DFT results

Cd2HgTe3 (P3m1) / Stillinger-Weber (force field) / volume of the conventional unit cell (Z = 1) 203.3 Å³ / volume per atom 33.89 Å³
InSiTe₃ (No. 162) / DFT-LDA / volume of the conventional unit cell (10 atoms) 294.3 Å³
BiTlNaRb (No. 160) / r2SCAN+rVV10 / volume of the conventional unit cell (hexagonal axes) 453.0 Å³ / number of atoms in the cell 12
Bi₂PbIn₂ (No. 12) / GGA-PBEsol / volume of the conventional unit cell (Z = 4) 578.8 Å³
IrFeYSi₂ (No. 119) / r2SCAN meta-GGA / volume of the conventional unit cell 156.5 Å³ / number of formula units Z 2
BeK₂S₂ (No. 72) / r2SCAN meta-GGA / volume of the conventional unit cell 470.4 Å³ / number of atoms in the cell 20
Pb₃S₂Se (No. 139) / GGA-PBE / volume of the conventional unit cell (12 atoms) 336.6 Å³ / volume per atom 28.05 Å³
CdHgMg2Se4 (Pmm2) / PET-OMAD-S (machine-learned potential) / volume of the conventional unit cell (8 atoms) 218.1 Å³ / volume per atom 27.27 Å³